Simulation summary

When Sr2Zn5Al3 in No. 115 is calculated with r2SCAN, the ΔE_hull is 61 meV/atom, the energy of cohesion is 2.42 eV/atom, the N(E_F) is 0.43 per eV per atom, the bare electronic specific heat coefficient γ is 10.1 mJ/(mol K²) and the density ρ is 4.67 g/cm3.
When BaPt2Zn4 in P42/mnm is calculated with r2SCAN, the ΔE_hull is 4 meV/atom, the energy of cohesion is 3.35 eV/atom, the N(E_F) is 0.27 per eV per atom, the bare electronic specific heat coefficient γ is 4.41 mJ/(mol K²), the density ρ is 10.12 g/cm3 and the heat of formation with spin-orbit effects included is -0.566 eV/atom.
When Ta2MoIr in No. 225 is calculated with r2SCAN, the ΔE_hull is 31 meV/atom, the energy of cohesion is 7.61 eV/atom, the N(E_F) is 0.69 per eV per atom, the bare electronic specific heat coefficient γ is 6.52 mJ/(mol K²), the density ρ is 16.6 g/cm3 and the heat of formation with spin-orbit effects included is -0.465 eV/atom.
We ran r2SCAN on TiMnCo2Rh2Al2 in No. 115 and found that its ΔE_hull is 33 meV/atom, its energy of cohesion is 5.17 eV/atom, its N(E_F) is 0.18 per eV per atom, its bare electronic specific heat coefficient γ is 3.36 mJ/(mol K²) and its density ρ is 7.70 g/cm3.
When Ni2SnSe3 in R-3m is calculated with r²SCAN+rVV10, the ΔE_hull is 94 meV/atom, the energy of cohesion is 3.87 eV/atom, the N(E_F) is 0.42 per eV per atom, the bare electronic specific heat coefficient γ is 5.94 mJ/(mol K²), the density ρ is 6.80 g/cm3 and the heat of formation with spin-orbit effects included is -0.302 eV/atom.
When UPuN2 in R-3m is calculated with r2SCAN, the ΔE_hull is 0.0 meV/atom, the energy of cohesion is 6.14 eV/atom, the N(E_F) is 1.09 per eV per atom, the bare electronic specific heat coefficient γ is 10.24 mJ/(mol K²), the density ρ is 14.17 g/cm3 and the heat of formation with spin-orbit effects included is -1.611 eV/atom.
When La2Pd3PtGa4 in No. 115 is calculated with r2SCAN, the ΔE_hull is 20 meV/atom, the energy of cohesion is 4.64 eV/atom, the N(E_F) is 0.65 per eV per atom, the bare electronic specific heat coefficient γ is 15.2 mJ/(mol K²), the density ρ is 9.09 g/cm3 and the heat of formation with spin-orbit effects included is -0.911 eV/atom.
When La8As3TeSe4 in No. 166 is calculated with r²SCAN+rVV10, the ΔE_hull is 16 meV/atom, the energy of cohesion is 5.61 eV/atom, the N(E_F) is 0.37 per eV per atom, the bare electronic specific heat coefficient γ is 13.9 mJ/(mol K²), the density ρ is 6.29 g/cm3 and the heat of formation with spin-orbit effects included is -2.089 eV/atom.
When HfTa3C4 in No. 221 is calculated with r2SCAN, the ΔE_hull is 11 meV/atom, the energy of cohesion is 8.39 eV/atom, the N(E_F) is 0.27 per eV per atom, the bare electronic specific heat coefficient γ is 5.12 mJ/(mol K²), the density ρ is 14.02 g/cm3 and the heat of formation with spin-orbit effects included is -0.794 eV/atom.
When Ba2Ir2GaSn3 in No. 8 is calculated with r2SCAN, the ΔE_hull is 46 meV/atom, the energy of cohesion is 4.46 eV/atom, the N(E_F) is 0.57 per eV per atom, the bare electronic specific heat coefficient γ is 10.64 mJ/(mol K²), the density ρ is 8.65 g/cm3 and the heat of formation with spin-orbit effects included is -0.588 eV/atom.
When Ca4GaSn3 in No. 25 is calculated with r2SCAN, the ΔE_hull is 7 meV/atom, the energy of cohesion is 3.34 eV/atom, the N(E_F) is 0.24 per eV per atom, the bare electronic specific heat coefficient γ is 4.56 mJ/(mol K²), the density ρ is 4.14 g/cm3 and the heat of formation with spin-orbit effects included is -0.720 eV/atom.
When La6Ir3Pt in No. 11 is calculated with r2SCAN, the ΔE_hull is 3 meV/atom, the energy of cohesion is 5.90 eV/atom, the N(E_F) is 0.63 per eV per atom, the bare electronic specific heat coefficient γ is 14.8 mJ/(mol K²), the density ρ is 9.13 g/cm3 and the heat of formation with spin-orbit effects included is -0.798 eV/atom.
When Ti3Nb2Mo3 in No. 71 is calculated with r2SCAN, the ΔE_hull is 60 meV/atom, the energy of cohesion is 5.52 eV/atom, the N(E_F) is 1.27 per eV per atom, the bare electronic specific heat coefficient γ is 24.00 mJ/(mol K²) and the density ρ is 7.79 g/cm3.
When Ca2IrZn3 in No. 166 is calculated with r2SCAN, the ΔE_hull is 27 meV/atom, the energy of cohesion is 3.03 eV/atom, the N(E_F) is 0.58 per eV per atom, the bare electronic specific heat coefficient γ is 8.28 mJ/(mol K²), the density ρ is 7.05 g/cm3 and the heat of formation with spin-orbit effects included is -0.406 eV/atom.
When BiMn6O8(PO4) in No. 216 is calculated with r²SCAN+U, the ΔE_hull is 27 meV/atom, the N(E_F) is 0.24 per eV per atom, the bare electronic specific heat coefficient γ is 11.4 mJ/(mol K²), the density ρ is 5.53 g/cm3 and the heat of formation with spin-orbit effects included is -2.046 eV/atom.
When SrMg4Rh2 in No. 136 is calculated with r2SCAN, the ΔE_hull is 56 meV/atom, the energy of cohesion is 3.10 eV/atom, the N(E_F) is 0.38 per eV per atom, the bare electronic specific heat coefficient γ is 6.23 mJ/(mol K²) and the density ρ is 4.43 g/cm3.